DFT results

A15 Ta3Au in Pm-3n, -0.5% uniaxial strain along [001]
functional: PBEsol
minimum optical phonon frequency ω_min at the Γ point (imaginary modes negative): 73.16 cm⁻¹

Co₅IrNi₃ in P31m
functional: PET-OMat-S (machine-learned potential)
minimum optical phonon frequency ω_min at the Γ point (imaginary modes negative): 102.6 cm⁻¹